Computed values

r²SCAN gives the (111) cubic Laves phase CaAl$_{2}$ surface (Ca-terminated, with Al beneath) a work function φ of 2.85 eV.
BEEF-vdW gives a (110) film of YScIrZn (about 10 Å thick, with Hf for the outermost Sc) a work function φ of 3.63 eV.
r²SCAN gives the (10$\bar{1}$3) trigonal Mn$_{4}$Co$_{4}$Ni surface (P$\bar{3}$m1) a work function φ of 3.97 eV.
r²SCAN gives the (30$\bar{1}$) monoclinic Ti$_{3}$Nb$_{2}$Mo surface (C2/m) a work function φ of 3.47 eV.
r²SCAN predicts that the (001) orthorhombic ScHf$_{3}$ surface (Cmcm) has a work function φ of 4.27 eV.
optB86b-vdW gives the (10$\bar{1}$0) trigonal Mg$_{4}$Rh$_{2}$Ag$_{3}$ surface (P$\bar{3}$m1) (slab thickness = 7.7 Å) a work function φ of 4.08 eV.
r²SCAN predicts that the (311) surface of Y2RuCu (Fm-3m) has a work function φ of 3.10 eV.
r²SCAN predicts that the (10$\bar{1}$1) trigonal Pt$_{3}$CuAg$_{2}$ surface (P$\bar{3}$m1) (Ag-terminated, with Pt and Ag beneath) has a work function φ of 4.78 eV.
r²SCAN gives the (110) cubic ZrCu$_{5}$ surface (F$\bar{4}$3m) a work function φ of 4.46 eV.
r²SCAN predicts that the (100) cubic Mg$_{3}$Ta$_{2}$Al$_{18}$ surface (Fd$\bar{3}$m) (MgAl$_{4}$-terminated, with 2 Al beneath) has a work function φ of 3.96 eV.
r²SCAN gives the (001) monoclinic Y$_{2}$RhSi$_{2}$ surface (C2/m) (Y-terminated, with Si beneath) a work function φ of 3.05 eV.
HSEsol gives the (10$\bar{1}$0) hexagonal Ti$_{3}$Co$_{2}$Au$_{3}$ surface (P$\bar{6}$2m) (slab thickness = 11.8 Å) a work function φ of 4.07 eV.
r²SCAN predicts that the (011) surface of W2NiB2 (Immm) (ending in WB over WB) has a work function φ of 4.21 eV.
r²SCAN gives the (001) monoclinic vanadium diphosphide surface (C2/m) (P-terminated, with V beneath) a work function φ of 5.22 eV.
r²SCAN predicts that a (11-20) film of CoCu$_{2}$Al (ca. 8 Å thick) (remark: doubtful) has a work function φ of 4.41 eV.
r²SCAN gives the (100) surface of YV2Al20 (Fd-3m) (ending in 2 Al over YAl4) a work function φ of 4.20 eV.
r²SCAN predicts that the cubic TbNi4Au(110) surface (F-43m, No. 216) (terminated by 2 Ni over TbNi2Au) has a work function φ of 4.14 eV.
r²SCAN predicts that the (10$\bar{1}$0) hexagonal Zr$_{3}$MnAl$_{3}$Si$_{2}$ surface (P$\bar{6}$2m) (slab thickness = 17.0 Å) has a work function φ of 3.63 eV.
BEEF-vdW predicts that the (101) tetragonal La$_{9}$Ga$_{4}$ surface (I4/m) (slab thickness = 14.0 Å) has a work function φ of 2.95 eV.
r²SCAN predicts that the (10$\bar{1}$2) trigonal RuIr$_{2}$Zn$_{9}$ surface (P$\bar{3}$m1) has a work function φ of 4.05 eV.
r²SCAN predicts that the (100) surface of MnRh (Pm-3m) (ending in Mn over Rh) has a work function φ of 3.52 eV.
r²SCAN predicts that the (01$\bar{1}$2) rhombohedral plutonium monosulfide surface (R$\bar{3}$m) (PuS-terminated, with PuS beneath) has a work function φ of 2.32 eV.
r²SCAN gives the (100) surface of YPd2Sb (Fm-3m) (ending in 2 Pd over YSb) a work function φ of 4.19 eV.
r²SCAN gives the (101) tetragonal La$_{5}$In$_{3}$ surface (I4/mcm) (slab thickness = 8.3 Å) a work function φ of 3.17 eV.
r²SCAN predicts that the (010) orthorhombic ruthenium sesquisilicide surface (Ru-terminated, with 2 Si and Ru beneath) has a work function φ of 4.48 eV.
HISS gives the (110) tetragonal Zr$_{4}$NS surface (I4$_{1}$md) (slab thickness = 8.4 Å) a work function φ of 3.05 eV.
r²SCAN predicts that the (100) orthorhombic Sr$_{3}$CaFe$_{4}$O$_{12}$ surface (Amm2) (SrCaO$_{2}$-terminated, with O beneath) has a work function φ of 3.15 eV.
r²SCAN gives the (0001) rhombohedral LaNiCuAl surface (R3m) (Ni-terminated, with Al beneath) a work function φ of 4.44 eV.
r2SCAN+rVV10 predicts that the (20$\bar{2}$1) hexagonal Bi$_{3}$OTe$_{3}$ surface (P6$_{3}$/m) has a work function φ of 3.93 eV.
GGA-PBEsol predicts that the (0001) trigonal Pu$_{2}$TaRh$_{9}$ surface (P$\bar{3}$m1) (slab thickness = 13.6 Å) has a work function φ of 4.05 eV.
r²SCAN predicts that the (10$\bar{1}$0) hexagonal YZnGe surface (P6$_{3}$/mmc) (terminated by half a layer of Y, with ZnGe beneath) has a work function φ of 3.19 eV.
r²SCAN gives the (110) tetragonal BiCu$_{3}$S$_{4}$ surface (I$\bar{4}$2m) (terminated by half a layer of S, with BiCuS$_{2}$ beneath) a work function φ of 4.86 eV.